Crystal, Symmetry, Functional, Result
Hg3K2Se4, "C222, No. 21", HSE06, unit cell volume 545.9 Å³; number of formula units Z 2
CGeSi4Sn2, "Cm, No. 8", MACE-MPA-0 (machine-learned potential), unit cell volume (Z = 2) 338.7 Å³
PbGeO4, Pmn21, LDA, unit cell volume 136.4 Å³; number of atoms in the cell 12
GeIrV, "P-42m, No. 111", r2SCAN+D3(BJ), unit cell volume (Z = 4) 195.6 Å³; volume per atom 16.30 Å³